Simulation summary

With the study of a defect in HSE06 (with r²SCAN's lattice and size correction), we obtain for hydrogen in an interstitial position in NaCuMgTe2 in P3m1 a depth of the defect donor level from the conduction band edge (HSE06 hybrid functional) of 1.61 eV, an acceptor transition level of the defect above the valence band maximum (HSE06) of 0.30 eV, a HSE06 depth of the defect's deepest level from the nearer band edge of 0.30 eV and a formation energy of interstitial H⁺ at the valence band maximum (HSE06, relative to H2 gas) of 1.52 eV.
Calculations on interstitial N in BeZnSi2P4 in I-4 with the study of a defect in HSE06 (with r²SCAN's lattice and size correction) yield a depth of the defect donor level from the conduction band edge (HSE06 hybrid functional) of 0.91 eV, an acceptor transition level of the defect above the valence band maximum (HSE06) of 1.15 eV and a HSE06 depth of the defect's deepest level from the nearer band edge of 0.91 eV.